Computed values

* orthorhombic MnTiSb$_2$O$_8$ (Cmmm): r²SCAN+U volume of the unit cell 275.0 Å³, number of atoms in the cell 24
* monoclinic silver tantalate (AgTaO$_3$) (C2/m): GGA-PBEsol unit cell volume (Z = 8) 576.4 Å³
* rhombohedral CaCd (R$\bar{3}$m): GGA-PBEsol unit-cell volume (hexagonal axes) 160.7 Å³, number of formula units Z 3
* rhombohedral Sc$_2$ZnTiO$_6$ (R$\bar{3}$): GGA-PBEsol unit cell volume (hexagonal axes, 30 atoms) 334.0 Å³
* SiSn (P63mc): GGA-PBEsol volume of the unit cell (4 atoms) 107.7 Å³
* CoFe (R-3m): SevenNet-l3i5 (machine-learned potential) cell volume V (hexagonal axes, Z = 3) 66.24 Å³
* Hf$_2$AlN MAX phase: r2SCAN meta-GGA unit-cell volume 125.0 Å³, number of atoms in the cell 8, volume per atom 15.63 Å³
* monoclinic Au$_5$Zn (P2/m): HSE06 hybrid DFT volume of the unit cell (Z = 1) 102.4 Å³
* NiIn2 (Fm-3m): GGA-PBEsol unit-cell volume (12 atoms) 230.2 Å³
* fcc elemental silver: optB88-vdW volume of the unit cell (4 atoms) 72.92 Å³
* MnCo2Sn3 (Cmmm): r2SCAN meta-GGA unit cell volume (12 atoms) 212.8 Å³
* hexagonal NaLuO$_2$ (P6$_3$/mmc): r²SCAN+rVV10+SOC cell volume V 104.4 Å³, number of formula units Z 2
* orthorhombic Al$_3$PSb$_2$ (Imm2): GGA-PBEsol unit cell volume 310.9 Å³, number of formula units Z 2
* trigonal Cs$_2$PtC$_2$ (P$\bar{3}$m1): rMS-RPBEl cell volume V 157.0 Å³, number of formula units Z 1
* body-centered cubic cobalt: GGA-PBE unit cell volume 22.15 Å³, number of atoms in the cell 2
* triclinic ordered BaSb$_{1.5}$As$_{0.5}$P (P1): GGA-PBEsol conventional cell volume (8 atoms) 236.8 Å³
* monoclinic potassium bismuth sulfide (KBiS$_2$) (P2$_1$/c): r²SCAN+rVV10 conventional cell volume 439.7 Å³, number of atoms in the cell 16
* triclinic LuCuW$_2$O$_8$ (P$\bar{1}$): r2SCAN meta-GGA conventional cell volume (12 atoms) 150.8 Å³
* orthorhombic La-123: GGA-PBEsol unit cell volume 176.8 Å³, number of atoms in the cell 13
* monoclinic WFe$_2$B$_3$ (C2/m): SevenNet-l3i5 (machine-learned potential) volume of the unit cell 214.4 Å³, number of atoms in the cell 24, volume per atom 8.933 Å³
* β-gallium(II) sulfide: MS2 unit cell volume 185.6 Å³, number of formula units Z 4, volume per atom 23.20 Å³
* monoclinic ordered PbGe$_{0.5}$Si$_{2.5}$ (Cm): PET-OMat-S (machine-learned potential) cell volume 404.9 Å³, number of atoms in the cell 16
* BaPdZn2Ga (P4/mmm): r2SCAN meta-GGA volume of the unit cell 116.4 Å³, number of atoms in the cell 5
* orthorhombic BaMgHgAs$_2$ (Pnma): r²SCAN+rVV10 volume of the unit cell 528.0 Å³, number of formula units Z 4